Ni2In-type SrH2
functional: r²SCAN+SOC
undoped Seebeck coefficient at 900 K in the density-of-states scattering model: 617 μV/K

FeOCl-type TiNBr
functional: HSE06+SOC
undoped Seebeck coefficient at 900 K in the density-of-states scattering model: 43 μV/K

ZrOTe [P4/nmm]
functional: HSE06+SOC
undoped Seebeck coefficient at 600 K in the density-of-states scattering model: 831 μV/K
undoped Seebeck coefficient at 900 K in the density-of-states scattering model: 557 μV/K

Ag2MgGeSe4 [I-4]
functional: r²SCAN+SOC
remark: The undoped crystal's own electrons and holes change the coefficient by 10 μV/K or more up to 10¹⁸ per cm³ at 900 K, and the second set's often at heavier doping and lower temperature too. Those values hang on the gap, and on giving electrons and holes the same relaxation time. r2SCAN usually makes a gap too narrow. HSE06 gives these bands a gap of 1.54 eV
undoped Seebeck coefficient at 600 K in the density-of-states scattering model: -804 μV/K
undoped Seebeck coefficient at 900 K in the density-of-states scattering model: -516 μV/K

Cd8Te7Se [F-43m]
functional: HSE06+SOC
undoped Seebeck coefficient at 600 K in the density-of-states scattering model: -933 μV/K
undoped Seebeck coefficient at 900 K in the density-of-states scattering model: -622 μV/K

KMgSb [P4/nmm]
functional: HSE06+SOC
undoped Seebeck coefficient at 900 K in the density-of-states scattering model: -788 μV/K

In2Se3 [Imm2]
functional: r²SCAN+SOC
remark: The undoped crystal's own electrons and holes change the coefficient by 10 μV/K or more up to 10¹⁸ per cm³ at 600 K and up to 10¹⁹ at 900 K, and the second set's often at heavier doping and lower temperature too. Those values, of which some even have their sign reversed, hang on the gap, and on giving electrons and holes the same relaxation time. r2SCAN usually makes a gap too narrow. HSE06 gives these bands a gap of 1.14 eV
undoped Seebeck coefficient at 600 K in the density-of-states scattering model: -544 μV/K
undoped Seebeck coefficient at 900 K in the density-of-states scattering model: -358 μV/K

BaCu2SiS4 [I222]
functional: r²SCAN+SOC
undoped Seebeck coefficient at 900 K in the density-of-states scattering model: -358 μV/K

hexagonal DyH3
functional: HSE06
undoped Seebeck coefficient at 300 K in the density-of-states scattering model: 126 μV/K
undoped Seebeck coefficient at 600 K in the density-of-states scattering model: 82 μV/K
undoped Seebeck coefficient at 900 K in the density-of-states scattering model: 65 μV/K

Ca2SnTe3 [Immm]
functional: HSE06+SOC
undoped Seebeck coefficient at 900 K in the density-of-states scattering model: -563 μV/K

Zr2Ni2InSb [I-42d]
functional: HSE06+SOC
undoped Seebeck coefficient at 300 K in the density-of-states scattering model: -888 μV/K
undoped Seebeck coefficient at 600 K in the density-of-states scattering model: -476 μV/K
undoped Seebeck coefficient at 900 K in the density-of-states scattering model: -344 μV/K

Ba3Bi2Te2S4 [R-3m]
functional: r²SCAN+SOC
remark: The undoped crystal's own electrons and holes change the coefficient by 10 μV/K or more up to 10¹⁸ per cm³ at 300 K, up to 10¹⁹ at 600 K and up to 10²⁰ at 900 K, and the second set's often at heavier doping and lower temperature too. Those values, of which some even have their sign reversed, hang on the gap, and on giving electrons and holes the same relaxation time. r2SCAN usually makes a gap too narrow. HSE06 gives these bands a gap of 0.33 eV
undoped Seebeck coefficient at 300 K in the density-of-states scattering model: -319 μV/K
undoped Seebeck coefficient at 600 K in the density-of-states scattering model: -214 μV/K
undoped Seebeck coefficient at 900 K in the density-of-states scattering model: -161 μV/K

HfBe5 [P6/mmm]
functional: r²SCAN+SOC
remark: The undoped crystal's own electrons and holes change the coefficient by 10 μV/K or more up to 10²¹ per cm³ at 300 K, up to 10²¹ at 600 K and up to 10²¹ at 900 K, and the second set's often at heavier doping and lower temperature too. Those values hang on the overlap, and on giving electrons and holes the same relaxation time. HSE06 gives these bands no gap
undoped Seebeck coefficient at 300 K in the density-of-states scattering model: -14 μV/K
undoped Seebeck coefficient at 600 K in the density-of-states scattering model: -11 μV/K
undoped Seebeck coefficient at 900 K in the density-of-states scattering model: -10 μV/K

BaLaAuSe2S [Cmcm]
functional: r²SCAN+SOC
undoped Seebeck coefficient at 900 K in the density-of-states scattering model: -94 μV/K

BaAg2TiSe3S [P1]
functional: HSE06+SOC
undoped Seebeck coefficient at 900 K in the density-of-states scattering model: 749 μV/K

Ca3GeO [Pnma]
functional: r²SCAN+SOC
remark: The undoped crystal's own electrons and holes change the coefficient by 10 μV/K or more up to 10¹⁸ per cm³ at 600 K and up to 10¹⁹ at 900 K, and the second set's often at heavier doping and lower temperature too. Those values hang on the gap, and on giving electrons and holes the same relaxation time. r2SCAN usually makes a gap too narrow. HSE06 gives these bands a gap of 0.65 eV
undoped Seebeck coefficient at 900 K in the density-of-states scattering model: 35 μV/K